Simulation summary

Q: What does rMS-RPBEl give for PtTi7 (Fm-3m)?
A: The cell volume V (32 atoms) is 537.7 Å³.

Q: What does DFT (r2SCAN) give for PbSi5C3Ge3 (P3m1)?
A: The volume of the conventional unit cell is 192.4 Å³, the number of atoms in the cell is 12 and the volume per atom is 16.03 Å³.